Simulation summary

r2SCAN meta-GGA predicts that tetragonal LiCa$_{10}$Al in I4/mmm, No. 139 has a cell volume V (24 atoms) of 909.8 Å³ and a volume per atom of 37.91 Å³.

PET-OMAD-S (machine-learned potential) predicts that cubic Ag$_3$BiSe$_4$ in P$\bar{4}$3m, No. 215 has a unit cell volume of 218.2 Å³ and a number of atoms in the cell of 8.

DFT-LDA predicts that rhombohedral ordered PbZnS$_{0.5}$Te$_{1.5}$ in R3m, No. 160 has a volume of the conventional unit cell (hexagonal axes, 24 atoms) of 750.1 Å³.

r2SCAN meta-GGA gives mullite-type Al$_5$O$_6$(BO$_3$) a cell volume V (60 atoms) of 655.2 Å³.

EAM (force field) gives tetragonal PtCu$_3$ in P4/nmm, No. 129 a unit cell volume (8 atoms) of 100.7 Å³.

r2SCAN meta-GGA predicts that tetragonal Ba$_3$TaHf$_2$O$_9$ in P4/mmm, No. 123 has a cell volume V of 214.2 Å³ and a number of formula units Z of 1.

SevenNet-0 (machine-learned potential) predicts that rhombohedral ScIn$_2$GaO$_6$ in R3, No. 146 has a conventional cell volume (hexagonal axes) of 364.1 Å³ and a number of atoms in the cell of 30.

PBE+D3(BJ) gives AlBP2 in P-6m2 a volume of the unit cell (12 atoms) of 198.6 Å³.

r2SCAN meta-GGA predicts that rhombohedral BaNiF$_6$ in R$\bar{3}$m, No. 166 has a unit cell volume (hexagonal axes) of 323.3 Å³ and a number of formula units Z of 3.

HSE06 hybrid DFT gives Be2Si2AsP3 in C2 a cell volume of 273.8 Å³ and a number of formula units Z of 2.

r2SCAN meta-GGA predicts that Ag2SnTiS4 in Pmn21 has a unit cell volume (Z = 2) of 382.7 Å³.

DFT-LDA predicts that rhombohedral Hg$_2$Cd$_3$S$_3$Te$_2$ in R3m, No. 160 has a conventional cell volume (hexagonal axes) of 841.2 Å³ and a number of formula units Z of 3.

PET-OMat-S (machine-learned potential) predicts that cubic Na$_2$Te in Fm$\bar{3}$m, No. 225 has a volume of the unit cell of 394.7 Å³ and a number of atoms in the cell of 12.

r2SCAN meta-GGA predicts that tetragonal MgHgTe$_2$ in P$\bar{4}$m2, No. 115 has a cell volume of 138.4 Å³ and a number of formula units Z of 1.

DFT-LDA predicts that hexagonal Na$_2$LiSn in P6$_3$/mmc, No. 194 has a unit cell volume (8 atoms) of 200.5 Å³.

r2SCAN meta-GGA gives orthorhombic Ni$_5$AgSn$_2$ in Amm2, No. 38 a volume of the conventional unit cell of 215.9 Å³ and a number of formula units Z of 2.

r2SCAN meta-GGA predicts that SrSiN2 in Pna21 has a cell volume V of 217.1 Å³ and a number of formula units Z of 4.

r2SCAN meta-GGA gives K2NiF4-type Sr$_2$FeO$_4$ a unit cell volume (14 atoms) of 182.6 Å³.

PET-OMAD-S (machine-learned potential) predicts that rhombohedral Hf$_6$W$_6$Bi$_3$Sb in R3, No. 146 has a unit cell volume (hexagonal axes, Z = 3) of 907.4 Å³.

DFT (PBEsol) predicts that tetragonal CaAl$_2$Te$_4$ in I422, No. 97 has a volume of the unit cell of 424.3 Å³ and a number of atoms in the cell of 14.

DFT (PBEsol) predicts that hexagonal TaSiC$_2$ in P6$_3$mc, No. 186 has a unit cell volume of 97.57 Å³ and a number of atoms in the cell of 8.

r2SCAN meta-GGA gives rhombohedral Zr$_3$TaC$_2$N$_2$ in R$\bar{3}$m, No. 166 a cell volume (hexagonal axes, Z = 3) of 288.9 Å³.

DFT (PBEsol) gives ullmannite-type PdSbS a unit cell volume (Z = 4) of 233.9 Å³.

DFT (PBEsol) gives rock-salt GaN a unit cell volume of 75.30 Å³, a number of atoms in the cell of 8 and a volume per atom of 9.412 Å³.

r2SCAN meta-GGA gives NaPd2Si2 in I4/mmm a cell volume of 169.4 Å³ and a number of formula units Z of 2.

r2SCAN+rVV10 gives monoclinic CsSbS$_2$ in P2$_1$/c, No. 14 a unit cell volume (16 atoms) of 514.6 Å³.

r2SCAN meta-GGA gives tetragonal Y$_2$Ni$_2$O$_5$ in P4$_2$/m, No. 84 a cell volume of 204.8 Å³ and a number of formula units Z of 2.

HSE06 hybrid DFT predicts that tetragonal Zr$_4$PdAu in P4/mmm, No. 123 has a volume of the unit cell of 123.2 Å³ and a number of formula units Z of 1.

r2SCAN+rVV10 predicts that KLiS in P4/nmm has a conventional cell volume (Z = 2) of 126.9 Å³.

r2SCAN+U gives LaMnAlO4 in P21/c a cell volume V (28 atoms) of 398.7 Å³.

r2SCAN meta-GGA predicts that trigonal Zr$_3$Al$_3$Si$_2$C$_4$ in P$\bar{3}$m1, No. 164 has a unit cell volume of 164.1 Å³ and a number of formula units Z of 1.

r2SCAN+rVV10 gives TaAu4 in I4/m a cell volume V (Z = 2) of 170.6 Å³.